DFT results

[Meep, on r2SCAN] SrAgGe2 in Pnma: wire-grid extinction ratio (ER) at λ = 365 nm = 31.3 dB, wire grid polarizer transmission (365 nm) = 65 %
[Meep, on r2SCAN] Hf3Al4C6 in R-3m, No. 166: wire-grid extinction ratio (ER) at λ = 365 nm = 16.7 dB, wire grid polarizer transmission (365 nm) = 71 %